Simulation summary

We ran PBEsol on rhombohedral ScCuO2 (ε_biax = +3% in the (10-10) plane) and found that its out-of-plane strain ε_⊥ for the (10-10) orientation is -2.380 %.